Computed values

- Cu2VO3(AsO4) [Cm]: r²SCAN and HSE06 (remark: signs depend on the cell's orientation) e31 coefficient -1.23 C/m2, e32 coefficient -0.30 C/m2, e33 coefficient 0.22 C/m2, e35 coefficient 0.52 C/m2
- Ag4SiGeS2Te4 [Cm], 1 + 1 superlattice: MS-B86bl (remark: doubtful: the gap is so narrow that the bands may be inverted) electron effective mass 0.12 m_0
- CaAgZn2F8 [I-4m2]: r2SCAN energy above the convex hull 127 meV/atom, cohesive energy 3.81 eV atom⁻¹, density ρ 4.17 g/cm3
- I4/mmm Ba2ZnN2 (001)/Fm-3m SrTe (100) junction: r²SCAN+rVV10 with HSE06 band edges valence band lineup (Ba2ZnN2 measured from SrTe) 1.66 eV, conduction band lineup (Ba2ZnN2 measured from SrTe) 0.646 eV
- R32 Ni3Se2 (01-12)/P42/nmc ZrO2 (100) interface, coincidence cell 2: r²SCAN+rVV10 closest atomic contact across the interface 2.74 Å, interface dipole barrier 0.0304 eV
- Cs10O3I4 [I4/mmm]: r²SCAN+rVV10 5p-projected electron count per Cs site in the occupied bands 6.0, occupied Cs 5p band center relative to the valence band maximum -9.53 eV, 2p-projected electron count per O site in the occupied bands 5.5, occupied O 2p band center relative to the valence band maximum -0.62 eV, 5p-projected electron count per I site in the occupied bands 5.7, occupied I 5p band center relative to the valence band maximum -3.85 eV
- MgNiPt2O6 [Cmmm]: r²SCAN+U theoretical minimum direct band gap 1.56 eV, theoretical SOC-corrected band gap 1.56 eV, theoretical SOC-corrected minimum direct gap 1.56 eV
- PdGeTeO6 [P-31c]: r2SCAN energy offset ΔE to the next same-spin valence band 0.00 eV
- Ti4AuIn [Cmmm]: r2SCAN worst-axis resistivity scaling figure of merit ρ0 × λ 20.5 ×10⁻¹⁶ Ω m²
- Mg2MnNb2O8 [C2/c]: r²SCAN+U (remark: without LO-TO splitting) highest phonon wavenumber at q = 0 (without LO–TO splitting) 847 cm^-1
- Mn3Ir [P63/mmc], (10-13) surface: r2SCAN surface formation energy 1.93 J m-2
- ZnIn6Ga [Amm2]: r2SCAN DOS at EF 0.41 per eV per atom